Calculated properties

Hf₃Ni₃PdAs₄ (space group Pm, #6) by r2SCAN meta-GGA -> cell volume (11 atoms) 180.1 Å³
Rb₂MnBr₆ (space group Fm3̄m, #225) by r2SCAN+U -> conventional cell volume (36 atoms) 1149 Å³
SrMg₂Zn₂ (space group I4/mmm, #139) by DFT (PBEsol) -> cell volume V 234.5 Å³, number of formula units Z 2
RbInCrSe3 (space group C2/m) by r2SCAN+rVV10 -> conventional cell volume 773.8 Å³, number of atoms in the cell 24, volume per atom 32.24 Å³
RbMgSbCl6 (space group P312) by AM05 -> conventional cell volume 291.6 Å³, number of atoms in the cell 9
GeTiO₄ (space group F4̄3m, #216) by DFT (PBEsol) -> unit-cell volume (24 atoms) 551.1 Å³, volume per atom 22.96 Å³
γ-lithium iodate by r2SCAN meta-GGA -> unit-cell volume (20 atoms) 285.0 Å³
ScIn₂GaO₆ (space group R3, #146) by DFT (PBE) -> unit cell volume (hexagonal axes) 364.0 Å³, number of formula units Z 3